Computed values

ZnCdTe2 [P-4m2] | DFT (PBEsol) | unit cell volume 124.1 Å³ | number of formula units Z 1
Li2NaO6Rh3 [R-3] | MACE-MPA-0+D3(BJ) (machine-learned potential) | volume of the conventional unit cell (hexagonal axes, Z = 3) 372.9 Å³
K3NaO8W2 [C2/c] | hybrid DFT (HSE06) | unit-cell volume 996.2 Å³ | number of formula units Z 4 | volume per atom 17.79 Å³
Ca2MgRh2 [Immm] | hybrid DFT (HSE06) | conventional cell volume 213.2 Å³ | number of atoms in the cell 10 | volume per atom 21.32 Å³
GeO3Zr [Amm2] | MACE-MPA-0 (machine-learned potential) | volume of the conventional unit cell 147.7 Å³ | number of formula units Z 2
NaLiB2H8 [Amm2] | DFT (PBEsol) | unit-cell volume 205.3 Å³ | number of formula units Z 2
Ca2(BO3)(OH)·H2O [P1] | DFT (r2SCAN) | volume of the conventional unit cell 119.2 Å³ | number of formula units Z 1
Li8O25Tc6 [P1] | DFT (r2SCAN) | unit cell volume 513.2 Å³ | number of atoms in the cell 39
hexagonal SZn | DFT-LDA | unit cell volume (4 atoms) 73.93 Å³
CaCu5-type LaCu5 [P6/mmm] | DFT (PBEsol) | unit cell volume 90.89 Å³ | number of formula units Z 1
Al2C4Mo3V3 [P3m1] | DFT (r2SCAN) | unit cell volume (12 atoms) 140.6 Å³ | volume per atom 11.72 Å³
As3SbY4 [Cmmm] | r²SCAN+rVV10 | unit cell volume 411.2 Å³ | number of formula units Z 2
AsCl6InPb [P312] | DFT (PBEsol) | unit cell volume 276.3 Å³ | number of formula units Z 1
Ba3O12Ru4 [Im-3m] | DFT (r2SCAN) | conventional cell volume 495.9 Å³ | number of formula units Z 2
AgNSe2 [Imm2] | optB88-vdW | cell volume V 166.5 Å³ | number of formula units Z 2 | volume per atom 20.81 Å³
AlGaTe3 [Cmc2_1] | HSE06+D3(BJ) | volume of the conventional unit cell (20 atoms) 548.1 Å³